First-principles data

Formula & Space group & Theory & Remark & Result \\
\hline
HfZrGeP & R3m & PBEsol & - & conventional cell volume (hexagonal axes) 225.0 Å³; number of atoms in the cell 12 \\
AlCo$_{2}$CuO$_{4}$ & C2/m, monoclinic & PET-OMAD-S (machine-learned potential) & - & conventional cell volume (16 atoms) 156.6 Å³; volume per atom 9.788 Å³ \\
GeMnO$_{3}$Th$_{2}$ & P4/nmm, tetragonal & r2SCAN & - & conventional cell volume 229.2 Å³; number of atoms in the cell 14 \\
gamma-AgMgSb & - & PET-OMAD-S (machine-learned potential) & - & conventional cell volume 270.8 Å³; number of atoms in the cell 12 \\
I$_{2}$KTl & R$\bar{3}$m, rhombohedral & HSE06 & - & conventional cell volume (hexagonal axes, Z = 3) 545.5 Å³ \\
ordered In$_{0.5}$Ga$_{0.5}$Se & I4/mcm, tetragonal & LDA & - & conventional cell volume (16 atoms) 376.0 Å³ \\
Eu$_{2}$I$_{2}$Te & P$\bar{3}$m1, trigonal & r2SCAN+rVV10 & - & conventional cell volume 199.6 Å³; number of atoms in the cell 5 \\
CuO$_{2}$Sm & R$\bar{3}$m, rhombohedral & r2SCAN+U & - & conventional cell volume (hexagonal axes) 198.2 Å³; number of formula units Z 3 \\
IrV$_{7}$ & Im$\bar{3}$m, cubic & PBEsol & - & conventional cell volume (Z = 2) 207.2 Å³ \\
Ag$_{3}$LiS$_{2}$ & Ibam, orthorhombic & PBE & - & conventional cell volume 535.3 Å³; number of formula units Z 4; volume per atom 22.30 Å³ \\
C$_{30}$H$_{34}$P$_{2}$S$_{2}$ & P1, triclinic & r2SCAN+rVV10 & - & conventional cell volume 663.7 Å³; number of atoms in the cell 68; volume per atom 9.760 Å³ \\
FTl & Fm$\bar{3}$m, cubic & PBE & - & conventional cell volume 183.6 Å³; number of atoms in the cell 8 \\
AgBiPd$_{2}$ & Fm$\bar{3}$m, cubic & PBEsol & - & conventional cell volume (Z = 4) 282.3 Å³; volume per atom 17.65 Å³ \\
B$_{2}$MoTaW$_{2}$ & Cmmm, orthorhombic & PBEsol & - & conventional cell volume 297.5 Å³; number of atoms in the cell 24 \\
MnTi$_{2}$ & I4/mmm, tetragonal & PBEsol & - & conventional cell volume 83.97 Å³; number of formula units Z 2 \\
Al$_{2}$As$_{4}$Sr$_{3}$ & C2/c, monoclinic & HSE06 & - & conventional cell volume 970.4 Å³; number of formula units Z 4 \\
Cu$_{3}$Fe$_{2}$Pd$_{3}$ & Immm, orthorhombic & r2SCAN & - & conventional cell volume 208.6 Å³; number of formula units Z 2 \\
Ba$_{3}$Sn$_{2}$ & P4$_{3}$2$_{1}$2, tetragonal & LDA & - & conventional cell volume 735.3 Å³; number of formula units Z 4 \\
Ga$_{3}$Ir$_{2}$Mg$_{3}$Rh & P$\bar{6}$2m, hexagonal & r2SCAN & - & conventional cell volume 139.1 Å³; number of formula units Z 1 \\
B$_{6}$Ca$_{2}$Ir$_{6}$Pt$_{3}$ & C222, orthorhombic & r2SCAN & - & conventional cell volume (34 atoms) 477.4 Å³ \\
Sc$_{2}$ZnZr$_{3}$ & P4/mmm, tetragonal & r2SCAN+D3(BJ)-ATM & - & conventional cell volume (6 atoms) 130.0 Å³ \\
Ag$_{3}$AsS$_{4}$ & Pmn2$_{1}$, orthorhombic & r2SCAN & - & conventional cell volume (16 atoms) 361.3 Å³ \\
Ag$_{2}$Se$_{2}$SiTe$_{2}$Zn & C2, monoclinic & HSE06 & - & conventional cell volume (16 atoms) 434.5 Å³; volume per atom 27.15 Å³ \\
Co$_{7}$Fe$_{2}$Mn$_{5}$ & P4/mmm, tetragonal & HSE06 & doubtful: the cell isn't fully relaxed & conventional cell volume 182.5 Å³; number of atoms in the cell 14 \\
HoRb$_{3}$S$_{6}$Sc$_{2}$ & C2/m, monoclinic & r2SCAN+rVV10 & - & conventional cell volume 596.4 Å³; number of atoms in the cell 24 \\
rhombohedral double perovskite Ba$_{2}$BiO$_{6}$Ta & - & r2SCAN+rVV10 & - & conventional cell volume (hexagonal axes) 468.6 Å³; number of formula units Z 3; volume per atom 15.62 Å³ \\
LaCu3Mn4O12 & Im-3 & PBE & - & conventional cell volume (40 atoms) 396.4 Å³ \\
CrISe & Pmmn, orthorhombic & r2SCAN+rVV10 & - & conventional cell volume (Z = 2) 164.5 Å³ \\
ilmenite-type NaNbO3 & R-3 & r2SCAN & - & conventional cell volume (hexagonal axes, Z = 6) 384.1 Å³ \\
MgPuS$_{2}$ & P$\bar{3}$m1, trigonal & r2SCAN & - & conventional cell volume (Z = 3) 239.9 Å³ \\
LuO$_{3}$Y & P3m1, trigonal & PBEsol & - & conventional cell volume (Z = 1) 64.58 Å³ \\
LaSc2InN & P4/mmm & r2SCAN+D3(BJ)-ATM & - & conventional cell volume (Z = 1) 104.7 Å³ \\